[r2SCAN] PrV₂O₆(IO₃) (Pbcm), 600 K: cubic anharmonic force as a percentage of the harmonic force at classical thermal displacements = 21, four-phonon percentage of the total scattering rate of heat-carrying phonons = 27, coherence contribution to lattice thermal conductivity in percent = 49
[r2SCAN+U] eldfellite-type NaV(SO₄)₂, 300 K: cubic anharmonic force as a percentage of the harmonic force at classical thermal displacements = 14
[r2SCAN] Na₁₀SrSn₁₂ (I-43m), 300 K: cubic anharmonic force as a percentage of the harmonic force at classical thermal displacements = 24, four-phonon percentage of the total scattering rate of heat-carrying phonons = 11, coherence contribution to lattice thermal conductivity in percent = 29
[r2SCAN+U] Mg2Co3O8 (P-1), at 600 K: cubic anharmonic force as a percentage of the harmonic force at classical thermal displacements = 20, four-phonon percentage of the total scattering rate of heat-carrying phonons = 9, coherence contribution to lattice thermal conductivity in percent = 7
[r2SCAN] BiAsO4 (I41/a), at 300 K: cubic anharmonic force as a percentage of the harmonic force at classical thermal displacements = 14, four-phonon percentage of the total scattering rate of heat-carrying phonons = 11, coherence contribution to lattice thermal conductivity in percent = 13
[r2SCAN+rVV10] NbIrS4 (Pmn21), at 300 K: cubic anharmonic force as a percentage of the harmonic force at classical thermal displacements = 14, four-phonon percentage of the total scattering rate of heat-carrying phonons = 3, coherence contribution to lattice thermal conductivity in percent = 1
[r2SCAN] Sr₃Ta₂O₈ (C2/c), 600 K: cubic anharmonic force as a percentage of the harmonic force at classical thermal displacements = 21, four-phonon percentage of the total scattering rate of heat-carrying phonons = 8, coherence contribution to lattice thermal conductivity in percent = 25
[r2SCAN] LiSr3Be3(BO3)3F4 (R3m), at 300 K: cubic anharmonic force as a percentage of the harmonic force at classical thermal displacements = 14, four-phonon percentage of the total scattering rate of heat-carrying phonons = 20, coherence contribution to lattice thermal conductivity in percent = 22